Computed values

* Zn3Hg3S5Se (No. 156): MACE-MPA-0 (machine-learned potential) volume of the unit cell (12 atoms) 288.6 Å³, volume per atom 24.05 Å³
* Al7Hf6 (No. 166): r2SCAN volume of the conventional unit cell (hexagonal axes) 708.2 Å³, number of atoms in the cell 39, volume per atom 18.16 Å³
* TiZrHfN3 (No. 164): PET-OMAD-S (machine-learned potential) volume of the unit cell (12 atoms) 130.1 Å³
* Hf5CN4 (No. 166): r2SCAN cell volume V (hexagonal axes) 352.8 Å³, number of formula units Z 3
* Zn2SrP2 (No. 164): PET-MAD-S 1.6 (machine-learned potential) unit cell volume (5 atoms) 102.4 Å³
* Heusler-type trimanganese silicide: HSE06+D3 unit cell volume 224.5 Å³, number of atoms in the cell 16
* BaNa2P2 (No. 139): r²SCAN+rVV10 volume of the unit cell (Z = 2) 244.2 Å³
* SnTi5Pb3Ba3O18 (No. 8): r2SCAN unit cell volume 782.4 Å³, number of atoms in the cell 60